Calculated properties

Calculations on Zn8Se2Te3S3 [Pm] with PET-MAD-S 1.6 (machine-learned potential) yield a volume of the conventional unit cell of 376.8 Å³ and a number of formula units Z of 1.

With r²SCAN, we obtain for CePt4Al4 [Cmme] a volume of the conventional unit cell (Z = 4) of 611.3 Å³.

With r²SCAN, we obtain for NaLi6NbO6 [R-3m] a volume of the conventional unit cell (hexagonal axes, Z = 3) of 408.7 Å³.

Calculations on ScPd2Ag [P4/mmm] with r²SCAN yield a volume of the conventional unit cell of 66.96 Å³, a number of atoms in the cell of 4 and a volume per atom of 16.74 Å³.

With PBEsol+D3(BJ), we obtain for Bi2Te3 [R-3m] a volume of the conventional unit cell (hexagonal axes) of 475.1 Å³ and a number of formula units Z of 3.

With r²SCAN, we obtain for TaAl [P4/mmm] a volume of the conventional unit cell of 33.26 Å³ and a number of formula units Z of 1.

With r²SCAN, we obtain for TiRh4Zn2Al [P4/mmm] a volume of the conventional unit cell (Z = 1) of 108.4 Å³ and a volume per atom of 13.54 Å³.

Calculations on NaInSn2Se2S4 [C2/m] with r2SCAN+rVV10 yield a volume of the conventional unit cell (Z = 2) of 502.6 Å³.

Calculations on BiSc3S2Te4 [R3m] with LDA yield a volume of the conventional unit cell (hexagonal axes) of 795.7 Å³ and a number of atoms in the cell of 30.

With r2SCAN+rVV10, we obtain for WCoSi [F-43m] a volume of the conventional unit cell of 167.4 Å³ and a number of atoms in the cell of 12.

Calculations on Ag2Te3 [C2] with r2SCAN+rVV10 yield a volume of the conventional unit cell (10 atoms) of 282.5 Å³.

With r²SCAN, we obtain for ordered RbNa0.5Li0.5CuAs [Pm] a volume of the conventional unit cell (8 atoms) of 215.6 Å³.

Calculations on NaLi2Se3S6 [Imm2] with HSE06 yield a volume of the conventional unit cell (Z = 2) of 531.2 Å³.

Calculations on Al2AsSb [R3m] with PBEsol yield a volume of the conventional unit cell (hexagonal axes) of 622.2 Å³ and a number of formula units Z of 6.

With BLYP, we obtain for Ta3CP2 [R32] a volume of the conventional unit cell (hexagonal axes) of 274.5 Å³ and a number of atoms in the cell of 18.

With r²SCAN, we obtain for ordered Ga0.2Al0.8N [P63mc] a volume of the conventional unit cell (20 atoms) of 212.0 Å³.

Calculations on Be2Ge2PBi3 [C2] with PBEsol yield a volume of the conventional unit cell (16 atoms) of 393.8 Å³ and a volume per atom of 24.61 Å³.

Calculations on Pt3STe4Se [R3] with SCAN+rVV10 yield a volume of the conventional unit cell (hexagonal axes) of 611.2 Å³ and a number of formula units Z of 3.

With SevenNet-l3i5 (machine-learned potential), we obtain for HfTi3O8 [Cmmm] a volume of the conventional unit cell of 268.6 Å³ and a number of formula units Z of 2.

Calculations on GaS [R3m] with r2SCAN+rVV10 yield a volume of the conventional unit cell (hexagonal axes, 12 atoms) of 258.5 Å³.

Calculations on pyrochlore Pb2Ta2O7 [Fd-3m] with HSE06 yield a volume of the conventional unit cell of 1230 Å³, a number of atoms in the cell of 88 and a volume per atom of 13.97 Å³.

Calculations on In2GaAs3 [I-4m2] with PET-OMAD-S (machine-learned potential) yield a volume of the conventional unit cell of 316.2 Å³ and a number of formula units Z of 2.

Calculations on AgCuF6 [R-3] with r²SCAN yield a volume of the conventional unit cell (hexagonal axes, 24 atoms) of 299.3 Å³ and a volume per atom of 12.47 Å³.

With r²SCAN, we obtain for tetragonal InTe a volume of the conventional unit cell of 533.4 Å³ and a number of atoms in the cell of 16.

With r²SCAN, we obtain for ZrNbO4 [Pmmm] a volume of the conventional unit cell (Z = 2) of 148.7 Å³.

With r²SCAN, we obtain for AuGeP2 [I-42d] a volume of the conventional unit cell (Z = 4) of 331.5 Å³.

Calculations on ZnSe [P4/nmm] with MACE-MPA-0+D3(BJ) (machine-learned potential) yield a volume of the conventional unit cell (4 atoms) of 90.77 Å³.

Calculations on Ta3Re [Fm-3m] with r²SCAN yield a volume of the conventional unit cell (Z = 4) of 270.4 Å³.

Calculations on As2S2Se [R3m] with HSE06+D3(BJ) yield a volume of the conventional unit cell (hexagonal axes, 15 atoms) of 297.7 Å³.

With r²SCAN, we obtain for Na6ZnS4 [P63mc] a volume of the conventional unit cell (Z = 2) of 470.1 Å³ and a volume per atom of 21.37 Å³.

Calculations on fluorite-type PbF2 with r2SCAN+rVV10 yield a volume of the conventional unit cell of 204.8 Å³ and a number of formula units Z of 4.

Calculations on CuAu-ordered Ga2SbAs [P-4m2] with rev-vdW-DF2 yield a volume of the conventional unit cell (4 atoms) of 107.9 Å³.